Computed values

* LaPd3 (100) (Pm-3m)/TiAl3 (001) (I4/mmm): r2SCAN+rVV10 work of interfacial separation 4.44 J m-2, closest atomic contact across the interface 2.46 angstrom, junction contact potential 0.56 eV